Computed values

Compound, Symmetry, Functional, Result
rhombohedral RbNdO₂, "R3̄m, No. 166", r2SCAN, field gradient Vzz (Rb) -9.63 ×10²¹ V/m²; field gradient's asymmetry (Rb) 0.00; quadrupole coupling size (Rb) 31.1 MHz; highest NQR line (Rb) 15.5 MHz; field gradient Vzz (O) 0.55 ×10²¹ V/m²; field gradient's asymmetry (O) 0.00
tetragonal CdAs₂, "P4₁2₁2, No. 92", r²SCAN+rVV10, field gradient Vzz (Cd) -4.27 ×10²¹ V/m²; field gradient's asymmetry (Cd) 0.50